Calculated properties

At the r2SCAN meta-GGA level, La4Rh7P6 in Im-3m, No. 229 (remark: metallic, and in good metals electrons carry most of the heat) shows a longitudinal speed of sound of 4.67 km/s, a transverse sound velocity of 2.11 km/s, an average sound velocity of 2.38 km/s, a characteristic Debye temperature Θ of 271 K and a minimum lattice thermal conductivity of 0.73 W/mK. At the r2SCAN meta-GGA level, Hf4AuC2Sb in P-6m2, No. 187 (remark: metallic, and in good metals electrons carry most of the heat) shows a longitudinal speed of sound of 4.32 km/s, a transverse sound velocity of 2.18 km/s, an average sound velocity of 2.45 km/s, a characteristic Debye temperature Θ of 284 K and a minimum lattice thermal conductivity of 0.74 W/mK. At the r2SCAN meta-GGA level, Ti6CoIn2 in P-62m, No. 189 (remark: metallic, and in good metals electrons carry most of the heat) shows a longitudinal speed of sound of 5.19 km/s, a transverse sound velocity of 2.57 km/s, an average sound velocity of 2.88 km/s, a characteristic Debye temperature Θ of 330 K and a minimum lattice thermal conductivity of 0.85 W/mK.